PET-OMat-S (machine-learned potential) predicts that ilmenite-type MnGeO3 (R-3) has a volume of the conventional unit cell (hexagonal axes, Z = 6) of 328.2 Å³.
MACE-MPA-0 (machine-learned potential) predicts that Hf₂Zn₂SO₅ (P1) has a volume of the conventional unit cell of 131.4 Å³ and a number of atoms in the cell of 10.
r²SCAN gives LiGdO₂ (R3̄m) a volume of the conventional unit cell (hexagonal axes) of 188.6 Å³ and a number of formula units Z of 3.
r²SCAN gives Pd₂Ni₇La₃ (R3̄m) a volume of the conventional unit cell (hexagonal axes, Z = 3) of 573.5 Å³.
GGA-PBEsol gives Ba3HfZr2As6 (C2/m) a volume of the conventional unit cell of 617.6 Å³ and a number of formula units Z of 2.
r²SCAN gives CdK₂SiO₄ (I4̄) a volume of the conventional unit cell of 252.0 Å³ and a number of formula units Z of 2.
rev-vdW-DF2 predicts that Y₄C₁₂P₃ (P3̄m1) has a volume of the conventional unit cell of 260.9 Å³ and a number of atoms in the cell of 19.
r2SCAN+rVV10 predicts that LiInHPO3 (C2) has a volume of the conventional unit cell of 390.6 Å³ and a number of formula units Z of 4.
BLYP gives CaCN₂ (R3̄m) a volume of the conventional unit cell (hexagonal axes, Z = 3) of 183.6 Å³ and a volume per atom of 15.30 Å³.
GGA-PBEsol gives SnSi₃Ge₄ (P4̄3m) a volume of the conventional unit cell of 183.2 Å³ and a number of formula units Z of 1.
r2SCAN+rVV10 gives V₇PtCu₁₆Cs₈Se₃₂ (P1) a volume of the conventional unit cell (64 atoms) of 1655 Å³.
PET-MAD-S 1.6 (machine-learned potential) gives SnGeS₃Se (P1) a volume of the conventional unit cell of 163.2 Å³ and a number of atoms in the cell of 6.